DFT results

| compound | space group | method | permittivity at 633 nm (ε1) | permittivity at 633 nm (ε2) |
|---|---|---|---|---|
| La3CuAl3 | C2/m | r2SCAN | -2.8 | 25 |